Calculated properties

DFT (r2SCAN) run on Ca2PtSi2 (1 2 1) surface in Immm, no. 71 finished: surface energy = 0.89 J/m2
DFT-LDA run on ScGe2 (0 6 1) surface in Cmcm, no. 63 finished: surface energy = 1.31 J/m2
DFT (r2SCAN) run on Ti3ON (1 3 1) surface in C2/m, no. 12 finished: surface energy = 1.58 J/m2
DFT (r2SCAN) run on TmBiO3 (10-10) surface in R3c, no. 161 finished: surface energy = 1.02 J/m2
r²SCAN+U run on BaMnP2O7 (0 1 -1) surface in P-1, no. 2, top layer O, then O and Ba finished: surface energy = 0.60 J/m2
DFT (r2SCAN) run on Nb6GeSb (2 1 1) surface in Pm-3, no. 200 finished: surface energy = 1.98 J/m2
r²SCAN+rVV10 run on Ba3ZnO4 (0001) surface in R-3c, no. 167 (remark: may be polar) finished: surface energy = 0.89 J/m2
DFT (r2SCAN) run on KYbS2 (0001) surface in R-3m, no. 166, top layer half a layer of K, then S finished: surface energy = 0.58 J/m2
r²SCAN+rVV10 run on As2TeSe2 in C2/m, (100) surface finished: surface energy = 0.21 J/m2
r²SCAN+rVV10 run on In2AlP3 (1 1 2) surface in I-4m2, no. 119 finished: surface energy = 1.19 J/m2
DFT (r2SCAN) run on Sc3Cu4Ge4 (1 1 4) surface in Immm, no. 71 finished: surface energy = 1.49 J/m2
DFT (r2SCAN) run on CuMg2O3 (2 0 1) surface in C2/m, no. 12, top layer O, then CuMg2O finished: surface energy = 0.66 J/m2
DFT (r2SCAN) run on SmH3 in P-3c1, (0001) surface, ending in 3 H over H finished: surface energy = 0.59 J/m2
DFT (r2SCAN) run on Hf5CuPb3 (11-20) surface in P6_3/mcm, no. 193 finished: surface energy = 1.42 J/m2
DFT (r2SCAN) run on Sc2PtSi (1 1 0) surface in Fm-3m, no. 225 finished: surface energy = 0.96 J/m2
DFT (r2SCAN) run on Sr2PO3N (0 1 0) surface in Pnma, no. 62, top layer O, then Sr2PON finished: surface energy = 0.94 J/m2
r²SCAN+rVV10 run on tetragonal MgF2 (1 0 1) surface finished: surface energy = 1.01 J/m2
DFT (r2SCAN) run on AgZn3 (10-10) surface in P-6m2, no. 187 finished: surface energy = 0.82 J/m2
DFT (PBEsol) run on Rb2Pd3S4 (0 1 0) surface in Fddd, no. 70, thickness t = 5.4 Å finished: surface energy = 0.79 J/m2
DFT (r2SCAN) run on LiPtZn3 (2 0 1) surface in P2_13, no. 198 finished: surface energy = 1.10 J/m2
DFT (r2SCAN) run on LiYW2O8 (0 1 0) surface in P2/c, no. 13, top layer 4 O, then Y finished: surface energy = 0.48 J/m2
hybrid DFT (HSE06) run on AuAl in Pnma, (100) surface, 6.2 Å film (remark: doubtful: it includes the strain energy of another functional's geometry) finished: surface energy = 1.18 J/m2
DFT (r2SCAN) run on Cu3Au-type NaPb3 (1 1 1) surface, top layer NaPb3, then NaPb3 finished: surface energy = 0.31 J/m2
r²SCAN+U run on AgNiF3 (0 0 1) surface in Cmcm, no. 63, top layer half a layer of AgF, then F finished: surface energy = 0.83 J/m2